We ran r²SCAN+rVV10 on Ag2SeBr5 (Cmcm) and found that its wavelength of the reflectance dip is 520 nm and its reflectance at the dip is 26 %. When P6222 NbSi2(10-11) on P6422 TaSi2(10-11) is calculated with r²SCAN+rVV10, the smallest cross-interface atomic separation is 2.55 Å and the Φ(NbSi2) − Φ(TaSi2) is 0.424 eV. When p-type carriers in ThGeTe (I4/mmm) is calculated with r²SCAN with spin–orbit coupling (remark: The undoped crystal's own electrons and holes change the coefficient by 10 μV/K or more up to 10²⁰ per cm³ at 300 K, up to 10²¹ at 600 K and up to 10²¹ at 900 K, and the second set's often at heavier doping and lower temperature too. Those values, of which some even have their sign reversed, hang on the overlap, and on giving electrons and holes the same relaxation time. r2SCAN can close a real gap. HSE06 gives these bands no gap), the Seebeck coefficient at 600 K and a carrier concentration of 1e+19 cm⁻³ is -18 μV/K and the Seebeck coefficient at 600 K and a carrier concentration of 1e+20 cm⁻³ is -10 μV/K. We ran r2SCAN on Nd2ZrSe5 (Pnma) (remark: 4f levels left out) and found that its dE_g/dP is -19.0 meV/GPa, its calculated V(dE_g/dV) is 1.35 eV, its calculated derivative of the smallest direct gap with respect to ln V is 1.35 eV and its incompressibility K is 70.8 GPa. When K2NaRuCl6 (C2/m) is calculated with r²SCAN+rVV10, the effective DOS Nv (T = 300 K) is 9.4e+19 per cm³, the VB1–VB2 splitting in the spin channel of the VBM is 0.13 eV and the depth of the opposite-spin valence-band top below the VBM is 0.34 eV. We ran HSE06 on MgS (Pmmn) and found that its calculated VBM–CBM gap is 4.44 eV. We ran r²SCAN+rVV10 on C7H16AgB11N4 (P-1) and found that its convex hull distance ΔE_hull is 442 meV atom⁻¹, its E_coh per atom is 4.70 eV per atom and its theoretical density is 1.65 g/cm³. When a configurationally random alloy of GdSc0.5Ga0.5O3 (Pnma) is calculated with r2SCAN, the average magnitude of the local Gd spin moment (atomic spheres) is 6.85 μ_B. When Hf3Ni7P4 (C2/m) is calculated with r2SCAN, the ωp is 2.28 eV, the r.m.s. Fermi speed is 2.54 ×10⁵ m/s, the resistivity–mean free path product (ρλ) is 25.6 ×10⁻¹⁶ Ω m², the minimum unscreened plasma frequency is 1.85 eV, the largest principal plasma frequency is 2.58 eV and the electrical resistivity times electron mean free path (ρ·λ) for transport along the best axis is 20.6 ×10⁻¹⁶ Ω m². We ran r²SCAN+rVV10 on Ba2SnGeN (P21/m) and found that its Fermi-level DOS projected onto Ba 5d orbitals (per eV per Ba atom) is 0.34, its Fermi-level DOS projected onto Sn 5s orbitals (per eV per Sn atom) is 0.019, its Fermi-level DOS projected onto Sn 5p orbitals (per eV per Sn atom) is 0.31, its Fermi-level DOS projected onto Ge 4s orbitals (per eV per Ge atom) is 0.035, its Fermi-level DOS projected onto Ge 4p orbitals (per eV per Ge atom) is 0.24 and its Fermi-level DOS projected onto N 2p orbitals (per eV per N atom) is 0.14. We ran r2SCAN on MoRh6Zn5 (Cmmm) and found that its principal component of the electric field gradient at the molybdenum site is 0.60 ×10²¹ V/m², its Mo quadrupolar asymmetry parameter ηQ is 0.83, its magnitude of e²qQ/h at the Mo site is 0.317 MHz and its highest Mo NQR frequency is 0.086 MHz. We ran r2SCAN on SrNiAl4Si2 (P4/mmm) and found that its Fermi-level DOS projected onto Sr 4d orbitals (per eV per Sr atom) is 0.17, its Fermi-level DOS projected onto Ni 3d orbitals (per eV per Ni atom) is 0.15, its Fermi-level DOS projected onto Al 3p orbitals (per eV per Al atom) is 0.13 and its Fermi-level DOS projected onto Si 3p orbitals (per eV per Si atom) is 0.19. When GaNbMoO7 (P-1) is calculated with r²SCAN+rVV10, the theoretical density is 5.54 g/cm³, the E_hull (compound itself excluded from the hull) is 26 meV atom⁻¹ and the E_coh per atom is 5.96 eV per atom. When a thin film exposing the (101) face of Pd2AgCu3 (thickness ≈ 8 Å, indexed as {310} in the underlying cubic cell, Au substituted for the outermost Cu) is calculated with PBEsol, the workfunction is 4.86 eV. When Al_Ir^{×} in Ti2IrNiCu2Al2 (P-4m2) (32 atoms per supercell) is calculated with r2SCAN, the mean density of states in a window of roughly ±0.4 eV centred on EF is 0.460 states/eV per atom. We ran r²SCAN+rVV10 on cubic NbIr3 (100)/cubic MgSe2 (100) and found that its smallest cross-interface atomic separation is 2.48 Å and its interface dipole Δ is -0.382 eV.